First-principles data

[PET-OMAD-S (machine-learned potential)] WN (space group P63/mmc): unit-cell volume = 80.28 Å³, number of formula units Z = 4
[MACE-MPA-0 (machine-learned potential)] Cd2SSe (space group C2/m): unit-cell volume = 356.7 Å³, number of formula units Z = 4, volume per atom = 22.29 Å³